With r2SCAN, we obtain for LiSrLaS3 [Pnma] a hole effective mass along [100] of 1.0 mₑ, a c-axis hole effective mass of 1.0 mₑ and a m_h* along b of 3.1 mₑ. With PBE0, we obtain for a defect pair of a substitutional Nb impurity at the Zr site and an O vacancy defect in monoclinic ZrO2 a transition level ε(3+/2+) measured from the VBM of 3.49 eV, a transition level ε(2+/1+) measured from the VBM of 4.08 eV, a transition level ε(1+/0) measured from the VBM of 4.27 eV, a transition level ε(0/1-) measured from the VBM of 4.92 eV, a transition level ε(1-/2-) measured from the VBM of 5.54 eV and a transition level ε(2-/3-) measured from the VBM of 5.61 eV. With r2SCAN, we obtain for orthorhombic RhScSi3 [#65] a scandium 3d occupation number per atom of 1.8, an E_F-referenced center of mass of the occupied Sc 3d partial DOS of -2.00 eV, a rhodium 4d occupation number per atom of 8.5, an E_F-referenced center of mass of the occupied Rh 4d partial DOS of -3.70 eV, a silicon 3p occupation number per atom of 2.8 and an E_F-referenced center of mass of the occupied Si 3p partial DOS of -3.89 eV. With r2SCAN, we obtain for Ti3NiIr2In2Ga [Amm2] a maximum ρλ over the transport axes of 119 ×10⁻¹⁶ Ω m². Calculations on AuIn2 [Fm-3m] with r2SCAN yield a lattice constant a of 6.581 Å, a volumetric mass density of 9.942 g cm⁻³, a mean nearest-neighbour distance of 2.850 Å and an average distance from Au to its 8 nearest neighbors of 2.850 Å. As measured, it has a = 6.52 Å (fluorite, 298 K) and a density of 10.3 g/cm³. Calculations on monoclinic W2ScAgO8 [#12] with HSE06 yield an average volume per atom of 11.9 Å³ per atom. Calculations on tetragonal FeSrGe3 [#107] with r2SCAN+SOC yield an orbital moment per Fe atom (M ∥ c) of 0.047 Bohr magnetons and a local orbital moment on Fe for spin quantisation along the a axis of 0.074 Bohr magnetons. With r2SCAN, we obtain for monoclinic YLiKF5 [#14] (at T = 300 K) a lattice thermal conductivity of 2.0 W/m-K, a lattice thermal conductivity without isotope scattering of 2.0 W/m-K, a lattice thermal conductivity at a crystallite size of 100 nm of 1.7 W/m-K, a thermal diffusivity due to phonons of 0.75 mm²/s, a C_V/V of 2.63 MJ/(m³ K) and a heat-capacity-weighted anharmonic linewidth-to-frequency ratio in percent of 4.2.